TlFe4Te5 [C2/m]
functional: DFT-r2SCAN
net magnetic moment μ: 0.00 Bohr magnetons per atom

LaMgSb [I4/mmm, #139]
functional: DFT-PBE
net magnetic moment μ: 0.00 Bohr magnetons per atom

PbHgS2 [R-3m, #166]
functional: DFT-r2SCAN
net magnetic moment μ: 0.00 Bohr magnetons per atom

Hg2MoO4·H2O [P-1, #2]
functional: r²SCAN+D4
net magnetic moment μ: 0.00 Bohr magnetons per atom

RhBi3 [Pnma, #62]
functional: r²SCAN+rVV10
net magnetic moment μ: 0.00 Bohr magnetons per atom

La2Ni5B2 [R-3m, #166]
functional: DFT-PBE
net magnetic moment μ: 0.00 Bohr magnetons per atom

ThPt [Pnma, #62]
functional: DFT-r2SCAN
net magnetic moment μ: 0.00 Bohr magnetons per atom

SrMnSn [P4/nmm]
functional: DFT-r2SCAN
net magnetic moment μ: 0.00 Bohr magnetons per atom

CaTb2Mg2 [I4/mmm, #139]
functional: DFT-PBE
remark: 4f moments left out
net magnetic moment μ: 0.00 Bohr magnetons per atom

Ba3InS4Cl [I4/mcm]
functional: r²SCAN+rVV10
net magnetic moment μ: 0.00 Bohr magnetons per atom

Pt, (001) film, about 10 Å thick, with Ni for the outermost Pt
functional: DFT-PBE
net magnetic moment μ: 0.56 Bohr magnetons per atom

In2Pb4Bi [R-3m, #166]
functional: DFT (LDA)
net magnetic moment μ: 0.00 Bohr magnetons per atom

Sc3CdC [Pm-3m, #221]
functional: DFT-r2SCAN
net magnetic moment μ: 0.16 Bohr magnetons per atom

magnesium hydroxychloride [P2_1/m, #11]
functional: rev-vdW-DF2
net magnetic moment μ: 0.00 Bohr magnetons per atom

TlBCl4 [I41/a]
functional: DFT-r2SCAN
net magnetic moment μ: 0.00 Bohr magnetons per atom

Sr3Ge3H2 [C2/m]
functional: r²SCAN+rVV10
net magnetic moment μ: 0.00 Bohr magnetons per atom

LiMgPd [P4mm, #99]
functional: DFT-r2SCAN
net magnetic moment μ: 0.00 Bohr magnetons per atom

monoclinic copper(II) fluoride
functional: DFT-PBEsol
net magnetic moment μ: 0.00 Bohr magnetons per atom

YThH6 [Pm-3, #200]
functional: DFT-PBE
net magnetic moment μ: 0.00 Bohr magnetons per atom

LuRuO4 [P2_1/c, #14]
functional: DFT-r2SCAN
net magnetic moment μ: 0.00 Bohr magnetons per atom

HBO2 [P21]
functional: DFT-PBEsol
net magnetic moment μ: 0.00 Bohr magnetons per atom

PrZrO2N [P2_1/c, #14]
functional: DFT-r2SCAN
remark: 4f moments left out
net magnetic moment μ: 0.00 Bohr magnetons per atom

RuOsIr2 [R3m, #160]
functional: DFT-r2SCAN
net magnetic moment μ: 0.00 Bohr magnetons per atom

NaNdO2 [I4_1/amd, #141]
functional: DFT-r2SCAN
remark: 4f moments left out
net magnetic moment μ: 0.00 Bohr magnetons per atom

AuAsTe [Pca2_1, #29]
functional: optB88-vdW
net magnetic moment μ: 0.00 Bohr magnetons per atom

RuOF2 [C2/m, #12]
functional: r²SCAN+rVV10
net magnetic moment μ: 0.04 Bohr magnetons per atom

KSr(OH)Se·4H2O [P4mm, #99]
functional: r²SCAN+rVV10
net magnetic moment μ: 0.00 Bohr magnetons per atom

VMnB [Pnma, #62]
functional: DFT-r2SCAN
net magnetic moment μ: 0.39 Bohr magnetons per atom

MoGeSi [I4mm, #107]
functional: r²SCAN+rVV10
net magnetic moment μ: 0.00 Bohr magnetons per atom

Y3Ru3SiAs2 [P-62m, #189]
functional: DFT-r2SCAN
net magnetic moment μ: 0.00 Bohr magnetons per atom

ordered K1.5Na0.5AuP [Pm, #6]
functional: r²SCAN+rVV10
net magnetic moment μ: 0.00 Bohr magnetons per atom

Na2ZnGaH2 [R3m, #160]
functional: DFT-r2SCAN
net magnetic moment μ: 0.00 Bohr magnetons per atom